When F1 Lu1 O3 Se1 in No. 11 is calculated with DFT-r2SCAN, the net magnetic moment is 0.00 μB per formula unit.
We ran DFT-PBEsol on Pt1 Si1 Zr1 in No. 62 and found that its net magnetic moment is 0.00 μB per formula unit.
When NaTi5Te10 in P-1 is calculated with r2SCAN+rVV10, the net magnetic moment is 0.00 μB per formula unit.
When Re1 S3 Ta1 Te1 in No. 156 is calculated with rVV10 (remark: doubtful), the net magnetic moment is 0.38 μB per formula unit.
When NiCr2S2Cl4 in C2/m is calculated with r2SCAN+rVV10, the net magnetic moment is 0.00 μB per formula unit.
We ran r2SCAN+U on Bi7 Cu16 O32 V1 in No. 5 (remark: the magnetic order is undecided) and found that its net magnetic moment is 6.00 μB per formula unit.
We ran PBEsol+SOC on CaLaMn4As4 in P4/mmm (remark: another spin order may be lower) and found that its net magnetic moment is 13.24 μB per formula unit.
When As3 Cl1 S4 in No. 31 is calculated with DFT-r2SCAN, the net magnetic moment is 0.00 μB per formula unit.